| Compound | Space group | Method | Remark | Result |
|---|---|---|---|---|
| Zn2Mo3O8 | P6_3mc | HSE | - | conventional cell volume (Z = 2) 284.7 Å³ |
| vacancy-ordered double perovskite cesium titanium(IV) iodide | - | r²SCAN | - | conventional cell volume (36 atoms) 1577 Å³ |
| Hg4Te3Se | P-43m | PBEsol+D3(BJ) | - | conventional cell volume (8 atoms) 255.9 Å³; volume per atom 31.99 Å³ |
| Ni3CuAl2 | P4/mmm | HSEsol+SOC | - | conventional cell volume 67.26 Å³; number of atoms in the cell 6 |
| MgCd3S2Se2 | R3m | HSE | - | conventional cell volume (hexagonal axes) 636.3 Å³; number of formula units Z 3; volume per atom 26.51 Å³ |
| Co2Pt3O8 | R-3m | r2SCAN+U | - | conventional cell volume (hexagonal axes) 454.7 Å³; number of formula units Z 3 |
| Ge2InSbTe5 | P-3m1 | rev-vdW-DF2 | - | conventional cell volume 538.1 Å³; number of formula units Z 2 |
| Cs2CeThSe4 | P2/m | r2SCAN+rVV10 | - | conventional cell volume (Z = 1) 273.0 Å³ |
| MgAg | R-3m | EAM (force field) | doubtful: it relaxed to a cell whose proportions differ from the given one's by over 8% | conventional cell volume (hexagonal axes, 6 atoms) 116.8 Å³ |
| Gd2CF2 | P-3m1 | r²SCAN | - | conventional cell volume (5 atoms) 77.25 Å³ |
| MnFeCoPd | P4mm | r²SCAN | doubtful: it relaxed to a cell whose proportions differ from the given one's by over 8% | conventional cell volume (4 atoms) 52.67 Å³ |
| Ta2TiMoC2 | P3m1 | r²SCAN | - | conventional cell volume 79.51 Å³; number of atoms in the cell 6 |
| SrRu2O6 | P-31m | PET-OMAD-S (machine-learned potential) | - | conventional cell volume 121.2 Å³; number of formula units Z 1 |
| Mo4Nb | I4/m | GGA-PBEsol | - | conventional cell volume 157.4 Å³; number of atoms in the cell 10; volume per atom 15.74 Å³ |
| NaTlO2 | R-3m | PET-MAD-S 1.6 (machine-learned potential) | - | conventional cell volume (hexagonal axes) 160.6 Å³; number of atoms in the cell 12; volume per atom 13.38 Å³ |
| PbSn2TeSe2 | I4/mmm | GGA-PBEsol | - | conventional cell volume 347.5 Å³; number of formula units Z 2 |
| Fe3Ni4Pd | Cmmm | EAM (force field) | - | conventional cell volume (Z = 2) 188.0 Å³ |
| aluminum nitride | P-6m2 | DFT-LDA | - | conventional cell volume 44.70 Å³; number of atoms in the cell 4 |
| ScMnGe2O7 | Cmme | PBE+U | - | conventional cell volume (Z = 4) 485.3 Å³ |
| LaY5AsP5 | P1 | r²SCAN | - | conventional cell volume 288.5 Å³; number of atoms in the cell 12 |
| magnesium telluride | R-3m | r2SCAN+D3(BJ) | - | conventional cell volume (hexagonal axes, 12 atoms) 394.4 Å³ |
| PbCdSTe | R3m | PET-MAD-S 1.6 (machine-learned potential) | - | conventional cell volume (hexagonal axes, Z = 3) 396.9 Å³ |
| CsTaOBrCl3 | P1 | r²SCAN | - | conventional cell volume (7 atoms) 202.5 Å³ |
| Rh3Cu5 | I-4m2 | GGA-PBEsol | - | conventional cell volume 196.6 Å³; number of atoms in the cell 16; volume per atom 12.29 Å³ |
| niobium ditelluride | R3m | r2SCAN+rVV10 | - | conventional cell volume (hexagonal axes) 248.4 Å³; number of atoms in the cell 9; volume per atom 27.60 Å³ |
| Nb3PtO8 | Cm | r2SCAN+rVV10 | - | conventional cell volume 331.1 Å³; number of formula units Z 2; volume per atom 13.79 Å³ |
| MnW5Se12 | P-62m | r2SCAN+rVV10 | - | conventional cell volume (Z = 1) 370.1 Å³ |
| LaAtCl2 | P2_1/m | r2SCAN+rVV10 | - | conventional cell volume 241.9 Å³; number of formula units Z 2 |
| GaAlP2 | R3m | GGA-PBEsol | - | conventional cell volume (hexagonal axes) 243.5 Å³; number of formula units Z 3 |
| Rb2SnAs2Se6 | P-3 | vdW-DF3-opt2 | - | conventional cell volume 335.5 Å³; number of atoms in the cell 11 |
| zinc-blende aluminium phosphide | F-43m | PET-OMat-S (machine-learned potential) | - | conventional cell volume 167.1 Å³; number of atoms in the cell 8; volume per atom 20.89 Å³ |
| In2AlAs3 | P3m1 | MACE-MPA-0 (machine-learned potential) | - | conventional cell volume (6 atoms) 164.4 Å³ |